Compound, Space group, Case, Functional, Result
PtMgLaGe2(0 0 1) surface, I-4m2, "top layer a half-occupied layer of Ge, then La and, on the other side, top layer a half-occupied layer of Ge, then MgPt", DFT-r2SCAN, average surface formation energy 1.10 J/m²; mean tensile surface stress τ (in-plane average) 1.3 N/m
Cr4Zr4Si7(2 1 0) surface, I4/mmm, "top layer Zr (out of ZrSi), then ZrSi2 and, on the other side, top layer Si (out of ZrSi), then ZrCr2", DFT-r2SCAN, average surface formation energy 2.21 J/m²; mean tensile surface stress τ (in-plane average) 0.3 N/m
zinc aluminum selenide (ZnAl2Se4), I-4, "(1 1 0) surface, top layer a half-occupied layer of AlSe2, then ZnAlSe2", DFT-r2SCAN, average surface formation energy 0.65 J/m²; energy of filled surface states above the top of the valence band 0.99 eV; mean tensile surface stress τ (in-plane average) 0.1 N/m
SnGe(0001) surface, P6_3mc, "top layer Ge, then Sn and, on the other side, top layer Sn, then Ge", DFT-r2SCAN, average surface formation energy 1.05 J/m²; mean tensile surface stress τ (in-plane average) -0.2 N/m
Sc4CN, P2/m, "(20-1) surface, ending in Sc over Sc, N and Sc and, on the other side, ending in Sc over Sc, C and Sc", DFT-r2SCAN, average surface formation energy 1.80 J/m²; mean tensile surface stress τ (in-plane average) 0.8 N/m
Sc4GeSe3, I4/mmm, "(101) surface, ending in ScSe over ScGe and, on the other side, ending in ScSe over ScSe and ScGe", DFT-r2SCAN, average surface formation energy 0.88 J/m²; mean tensile surface stress τ (in-plane average) 1.0 N/m
Ge7Si9, Pm, "(001) surface, ending in Ge2Si2 over GeSi3, Ge3Si, GeSi3, Ge2Si2 and GeSi3 and, on the other side, ending in 4 Ge over 4 Si", DFT-r2SCAN, average surface formation energy 1.40 J/m²; mean tensile surface stress τ (in-plane average) 0.3 N/m
Ga10PdLa2(1 0 1) surface, I4/mmm, "top layer a half-occupied layer of La, then Ga", DFT-r2SCAN, average surface formation energy 0.93 J/m²; mean tensile surface stress τ (in-plane average) 1.5 N/m
BCTSe (BaCu2SnSe4), Ama2, "(0 1 1) surface, top layer Se, then Ba2Se2 and, on the other side, top layer Se, then 2 Cu", r2SCAN+rVV10, average surface formation energy 0.54 J/m²; mean tensile surface stress τ (in-plane average) 0.3 N/m
In2SbAs(1 0 0) surface, P-4m2, "top layer InSb, then InAs and, on the other side, top layer InAs, then InSb", r2SCAN+rVV10, average surface formation energy 0.59 J/m²; mean tensile surface stress τ (in-plane average) 0.4 N/m
CoFe6Si(1 0 1) surface, P4/mmm, "top layer 2 Fe, then 2 Fe and CoSi and, on the other side, top layer 2 Fe, then CoSi", DFT-r2SCAN, average surface formation energy 2.61 J/m²; mean tensile surface stress τ (in-plane average) 1.5 N/m
Al3La9O2(10-11) surface, P-3m1, "top layer La3Al3, then La6O2 and, on the other side, top layer La6O2, then La3Al3", DFT-r2SCAN, average surface formation energy 0.81 J/m²; mean tensile surface stress τ (in-plane average) 1.1 N/m
V8N, P42/mnm, "(110) surface, ending in half a plane of V over 2 V and, on the other side, ending in half a plane of V over V4N2", DFT-r2SCAN, average surface formation energy 2.81 J/m²; mean tensile surface stress τ (in-plane average) 2.6 N/m
W3P, I-42m, "(101) surface, ending in 2 P over W and, on the other side, ending in W over W and W", DFT-r2SCAN, average surface formation energy 2.54 J/m²; mean tensile surface stress τ (in-plane average) 2.8 N/m
Sn3BaO4(11-20) surface, P-62c, "top layer a half-occupied layer of Sn, then Sn, a half-occupied layer of O, O, a half-occupied layer of Sn and BaO and, on the other side, top layer a half-occupied layer of Sn, then a half-occupied layer of O, a half-occupied layer of Sn and BaO", DFT-r2SCAN, average surface formation energy 0.46 J/m²; empty surface state depth below E_C 0.34 eV; mean tensile surface stress τ (in-plane average) 0.2 N/m
AgYSi(10-10) surface, P-62m, "top layer AgYSi, then Ag and, on the other side, top layer Ag, then Si", DFT-r2SCAN, average surface formation energy 1.50 J/m²; mean tensile surface stress τ (in-plane average) 0.7 N/m